DFT results

Task: estimate the r2SCAN result for Zn2TeS (Cm).
Answer: highest polar longitudinal frequency 321 cm-1

Q: What does r²SCAN+U and HSE06 give for FeSn(BO3)2 (P-1)?
A: The highest polar longitudinal frequency is 1407 cm-1.

Q: What does r²SCAN+U and HSE06 give for orthorhombic YMnO3 (Pnma)?
A: The highest polar longitudinal frequency is 705 cm-1.

Task: estimate the r²SCAN+rVV10 and HSE06 result for AgAu2F12 (P-1).
Answer: highest polar longitudinal frequency 679 cm-1

Task: estimate the r²SCAN+U and HSE06 result for langasite Ba3Fe3NbSi2O14.
Answer: highest polar longitudinal frequency 1014 cm-1